Calculated properties

* In$_2$Te (space group Cmcm, no. 63): vdW-DF-cx cell volume 367.9 Å³, number of formula units Z 4, volume per atom 30.66 Å³
* MoRuTi$_2$ (space group Fm$\bar{3}$m, no. 225): PET-OMat-S (machine-learned potential) cell volume 243.0 Å³, number of atoms in the cell 16, volume per atom 15.19 Å³
* Mo2ReS6 (space group Cm): PBE+D3(BJ) cell volume 305.8 Å³, number of formula units Z 2
* PtPdSi2 (space group Pmc21): MACE-MPA-0 (machine-learned potential) cell volume 119.9 Å³, number of atoms in the cell 8, volume per atom 14.98 Å³
* AgC6 (space group P6/mmm): PBE cell volume 102.2 Å³, number of formula units Z 1
* Mo$_2$Ta$_3$W$_3$ (space group Immm, no. 71): PBEsol cell volume 259.3 Å³, number of atoms in the cell 16
* Ca$_5$N$_6$Pd$_2$ (space group I4/mmm, no. 139): PBE cell volume 401.2 Å³, number of atoms in the cell 26, volume per atom 15.43 Å³
* O$_2$RbSc (space group R$\bar{3}$m, no. 166): HSE06 cell volume (hexagonal axes, Z = 3) 175.6 Å³
* TeSe2 (space group C2/m): optB86b-vdW cell volume (6 atoms) 162.4 Å³, volume per atom 27.07 Å³
* CdMg$_2$Te$_6$Zn$_3$ (space group P3m1, no. 156): MACE-MPA-0 (machine-learned potential) cell volume (Z = 1) 308.3 Å³, volume per atom 25.69 Å³
* CdCu$_2$GeSSe$_2$Te (space group Cm, no. 8): PET-MAD-S 1.6 (machine-learned potential) cell volume 376.2 Å³, number of atoms in the cell 16
* B$_2$PbSe$_4$ (space group I422, no. 97): LDA cell volume 292.4 Å³, number of formula units Z 2